r²SCAN+rVV10 gives monoclinic Cu₂HgSiSe₃S [Cm, monoclinic] a cell volume V (Z = 2) of 341.3 Å³ and a volume per atom of 21.33 Å³.
r²SCAN+rVV10 predicts that monoclinic SrCuScTe₃ [P2₁/m, monoclinic] has a unit cell volume of 341.9 Å³, a number of formula units Z of 2 and a volume per atom of 28.49 Å³.
r²SCAN+rVV10 predicts that monoclinic Ag₂InTe₃ [Cc, monoclinic] has a unit cell volume of 776.6 Å³ and a number of atoms in the cell of 24.
optB88-vdW predicts that orthorhombic TaNb₂N₃ [Amm2, orthorhombic] has a cell volume V of 133.0 Å³, a number of formula units Z of 2 and a volume per atom of 11.08 Å³.
AM05 predicts that AuAlS2 [R-3m] has a volume of the unit cell (hexagonal axes) of 231.0 Å³ and a number of formula units Z of 3.
r2SCAN predicts that orthorhombic VW₄Mo₄ [Fmmm, orthorhombic] has a unit cell volume of 557.3 Å³, a number of atoms in the cell of 36 and a volume per atom of 15.48 Å³.
PBEsol gives orthorhombic LiPr₂S₃H [Immm, orthorhombic] a cell volume V (Z = 2) of 245.2 Å³.
HSE06 gives Ca3SiO [Pnma] a unit cell volume (20 atoms) of 417.0 Å³.
r2SCAN gives hexagonal Ca₂Mg₆Zn₃ [P6̄2m, hexagonal] a unit cell volume of 265.9 Å³ and a number of formula units Z of 1.
PBEsol gives K2CdGeO4 [I-4] a volume of the conventional unit cell (16 atoms) of 264.5 Å³.
r2SCAN predicts that tetragonal CsNaSnTe₅ [I4/mcm, tetragonal] has a unit cell volume of 1148 Å³ and a number of atoms in the cell of 32.
r²SCAN+rVV10 predicts that cubic FePbF₆ [Fm3̄m, cubic] has a unit cell volume (32 atoms) of 569.9 Å³ and a volume per atom of 17.81 Å³.